With r2SCAN meta-GGA, we obtain for HfTi5GaSbH2 (P4/mmm) a volume of the unit cell (Z = 1) of 142.4 Å³.